DFT (r2SCAN) gives Al4N2PAs in R3m a density of states within about 0.2 eV of the Fermi level of 0.074 states/eV per atom.
r2SCAN-L predicts that Hf2MoCoIr2Si3 in Amm2, no. 38 has a density of states within about 0.2 eV of the Fermi level of 0.438 states/eV per atom, a spin polarisation near the Fermi level of -8.78 % and a largest spin moment on one atom of 0.556 μB.
WC gives Ca6Al2O in C2/m, no. 12 a density of states within about 0.2 eV of the Fermi level of 0.834 states/eV per atom.
DFT (PBEsol) gives a (001)-oriented bct Sn surface in I4/mmm, no. 139 (film thickness 16.9 Å) a density of states within about 0.2 eV of the Fermi level of 0.496 states/eV per atom.
hybrid DFT (HSE06) gives LaCeIr2Ga6 in Amm2 (-1% biaxial strain in the (001) plane) a density of states within about 0.2 eV of the Fermi level of 0.600 states/eV per atom, an energy relative to the unstrained cell of 1.218 meV/atom and a mean in-plane stress, positive in tension of -0.995 GPa.
DFT (LDA) predicts that a (001)-oriented MnP-type RhGe surface (film thickness 12.9 Å) has a density of states within about 0.2 eV of the Fermi level of 0.465 states/eV per atom.
PBEsol+SOC gives TiMn2P2 in I4/mmm a density of states within about 0.2 eV of the Fermi level of 0.990 states/eV per atom.
hybrid DFT (HSE06) gives Mo2Zn in P-3m1, no. 164 (lattice parameters set to Mo2Al values) a density of states within about 0.2 eV of the Fermi level of 0.239 states/eV per atom and a mean Fermi velocity of 6.753 10⁵ m/s.
DFT (r2SCAN) predicts that Cu3Ag2In in C2 (on the lattice of Ag2Au3In) has a density of states within about 0.2 eV of the Fermi level of 0.321 states/eV per atom.
optB88-vdW gives the (001) surface of TaSn in P213 (5.4 Å film) a density of states within about 0.2 eV of the Fermi level of 0.759 states/eV per atom.
hybrid DFT (HSE06) predicts that Hf3ZrCN3 in Pmmm, no. 47 has a density of states within about 0.2 eV of the Fermi level of 0.231 states/eV per atom.
DFT (LDA) gives a (010)-oriented CoPt3Ni3 surface in Imm2, no. 44 (film thickness 9.0 Å) a density of states within about 0.2 eV of the Fermi level of 1.488 states/eV per atom, a spin polarisation near the Fermi level of -55.55 % and a largest spin moment on one atom of 1.966 μB.
DFT (r2SCAN) gives SnWMoTe6 in Cm, no. 8 a density of states within about 0.2 eV of the Fermi level of 0.324 states/eV per atom.
DFT (LDA) predicts that CaRu2P2 in I4/mmm, no. 139 has a density of states within about 0.2 eV of the Fermi level of 0.276 states/eV per atom.
DFT (r2SCAN) gives Heusler ScCu2Ga in Fm-3m a density of states within about 0.2 eV of the Fermi level of 0.317 states/eV per atom, a mean Fermi velocity of 6.461 10⁵ m/s, a Drude plasma energy (mean over directions) of 5.097 eV and a resistivity times mean free path, ρλ (mean over directions) of 13.02 10⁻¹⁶ Ω m².
vdW-DF3-opt1 predicts that KPbTa2O6 in Fm-3m, no. 225 has a density of states within about 0.2 eV of the Fermi level of 0.252 states/eV per atom.